Computed values

## CdSc$_{2}$S$_{4}$ in Fd$\bar{3}$m
B3LYP results
theoretical E$_{g}$^dir: 2.34 eV
experiment: optical gap = 2.3 eV (spinel, optical absorption)

## KHgRu$_{2}$O$_{8}$ in P$\bar{1}$
HSE06 results
theoretical E$_{g}$^dir: 0.62 eV

## C$_{21}$H$_{30}$AuF$_{6}$Sb in R3
r²SCAN+rVV10 results
theoretical E$_{g}$^dir: 3.90 eV
bandgap calculated with spin–orbit coupling (SOC): 3.87 eV

## Cu$_{2}$CdTe$_{3}$O$_{8}$Cl$_{2}$ in P2/c
r²SCAN+rVV10 results
theoretical E$_{g}$^dir: 1.71 eV
bandgap calculated with spin–orbit coupling (SOC): 1.66 eV

## Sc$_{2}$GeSe$_{4}$ in Fd$\bar{3}$m
HSE06 results
theoretical E$_{g}$^dir: 1.30 eV

## AlTi$_{2}$VO$_{6}$ in P1
HSE06 results
theoretical E$_{g}$^dir: 1.64 eV

## CsErZnTe3 in Cmcm
r2SCAN results
remark: 4f levels left out
theoretical E$_{g}$^dir: 1.77 eV
experiment: band gap = 2.12 eV (approximate value)

## W2MoTe2Se2S2 in P3m1
r²SCAN+rVV10 results
theoretical E$_{g}$^dir: 0.14 eV
bandgap calculated with spin–orbit coupling (SOC): 0.00 eV

## MgScGaS$_{4}$ in Imma
HSE06 results
theoretical E$_{g}$^dir: 1.40 eV
bandgap calculated with spin–orbit coupling (SOC): 1.38 eV

## SrCu$_{2}$O$_{3}$ in Cmmm
HSE06 results
theoretical E$_{g}$^dir: 3.53 eV

## AuScOSe in P222$_{1}$
r2SCAN results
theoretical E$_{g}$^dir: 1.68 eV
bandgap calculated with spin–orbit coupling (SOC): 1.54 eV

## KCoRuCl$_{6}$ in C2
HSE06 results
theoretical E$_{g}$^dir: 2.10 eV

## RuOF$_{2}$ in Cc
HSE06 results
theoretical E$_{g}$^dir: 1.95 eV

## Sr$_{3}$BiV$_{3}$O$_{12}$ in C2/m
HSE06 results
theoretical E$_{g}$^dir: 4.46 eV
bandgap calculated with spin–orbit coupling (SOC): 3.91 eV
theoretical smallest same-k valence-to-conduction gap with SOC: 3.99 eV

## Y$_{2}$NiB$_{4}$O$_{10}$ in P2$_{1}$/c
HSE06 results
theoretical E$_{g}$^dir: 5.68 eV

## C$_{10}$H$_{9}$ClN$_{2}$O$_{6}$ in P$\bar{1}$
HSE06 results
theoretical E$_{g}$^dir: 3.94 eV
bandgap calculated with spin–orbit coupling (SOC): 3.90 eV